Task: estimate the DFT (LDA) result for Sc3BPb (Pm-3m).
Answer: unit-cell volume 95.47 Å³ and number of formula units Z 1

Q: What does PBEsol+D3 give for triclinic GeN8Sn3Zn4 (P1, no. 1)?
A: The unit-cell volume is 206.6 Å³ and the number of formula units Z is 1.

Q: What does PBE+D3(BJ) give for trigonal rhodium diselenide (RhSe2) (P-3m1, no. 164)?
A: The unit-cell volume (Z = 1) is 56.61 Å³ and the volume per atom is 18.87 Å³.

Q: What does DFT (r2SCAN) give for orthorhombic B2BiCd4NaO10 (Pnma, no. 62)?
A: The unit-cell volume is 900.0 Å³, the number of formula units Z is 4 and the volume per atom is 12.50 Å³.

Task: estimate the HSE12s result for tetragonal Au2LiS4Sb (I-4, no. 82).
Answer: unit-cell volume 366.3 Å³ and number of formula units Z 2

Task: estimate the SevenNet-l3i5 (machine-learned potential) result for Rb3Br2Cl (Cmcm).
Answer: unit-cell volume 1008 Å³ and number of formula units Z 4

Task: estimate the PET-OMat-S (machine-learned potential) result for monoclinic C3N6Y2 (C2/m, no. 12).
Answer: unit-cell volume (22 atoms) 285.7 Å³ and volume per atom 12.99 Å³

Q: What does EAM (force field) give for W7Mo5 (C2/m)?
A: The unit-cell volume is 380.6 Å³, the number of formula units Z is 2 and the volume per atom is 15.86 Å³.

Task: estimate the DFT-PBE result for orthorhombic Ge2HfO16Si2Sn3 (Pmm2, no. 25).
Answer: unit-cell volume 257.4 Å³, number of formula units Z 1 and volume per atom 10.72 Å³

Q: What does hybrid DFT (HSE06) give for orthorhombic AlAsMgSe (Pmm2, no. 25)?
A: The unit-cell volume is 490.8 Å³ and the number of atoms in the cell is 20.

Q: What does PET-OMat-S (machine-learned potential) give for tetragonal Cl2LiRb (P4/nmm, no. 129)?
A: The unit-cell volume is 216.6 Å³ and the number of formula units Z is 2.

Q: What does DFT (r2SCAN) give for hexagonal HfOsRe3Y (P6_3mc, no. 186)?
A: The unit-cell volume (12 atoms) is 211.4 Å³.

Q: What does r2SCAN+rVV10 give for monoclinic As2CdHg4I4 (P2_1, no. 4)?
A: The unit-cell volume (22 atoms) is 752.4 Å³.

Task: estimate the DFT (r2SCAN) result for rhombohedral Ca2Cu2Te3 (R-3m, no. 166).
Answer: unit-cell volume (hexagonal axes) 550.0 Å³, number of atoms in the cell 21 and volume per atom 26.19 Å³

Q: What does DFT (r2SCAN) give for Sr2AlSbO5 (Pbcm)?
A: The unit-cell volume is 505.1 Å³ and the number of formula units Z is 4.

Q: What does DFT-PBE give for LaNiGeSi (Pnma)?
A: The unit-cell volume (16 atoms) is 304.5 Å³.

Q: What does DFT-PBEsol give for orthorhombic O8SiSn3 (Cmmm, no. 65)?
A: The unit-cell volume is 263.8 Å³ and the number of formula units Z is 2.

Task: estimate the DFT (r2SCAN) result for CuAu-type BiNa.
Answer: unit-cell volume (Z = 1) 56.41 Å³ and volume per atom 28.21 Å³

Q: What does MACE-MPA-0 (machine-learned potential) give for orthorhombic CdGaInSe4 (P222, no. 16)?
A: The unit-cell volume is 203.6 Å³, the number of formula units Z is 1 and the volume per atom is 29.08 Å³.

Task: estimate the DFT-PBE result for HfTiC2 (R-3m).
Answer: unit-cell volume (hexagonal axes, 12 atoms) 136.9 Å³

Task: estimate the r2SCAN+rVV10 result for NdRhTe (F-43m).
Answer: unit-cell volume (Z = 4) 289.2 Å³ and volume per atom 24.10 Å³

Task: estimate the DFT (r2SCAN) result for VFeB2 (Amm2).
Answer: unit-cell volume 68.56 Å³ and number of formula units Z 2

Q: What does r2SCAN0 give for PrB6 (Pm-3m)?
A: The unit-cell volume (Z = 1) is 70.42 Å³ and the volume per atom is 10.06 Å³.

Q: What does DFT-PBEsol give for orthorhombic As2P2Pd2Sr (Immm, no. 71)?
A: The unit-cell volume is 291.3 Å³, the number of atoms in the cell is 14 and the volume per atom is 20.81 Å³.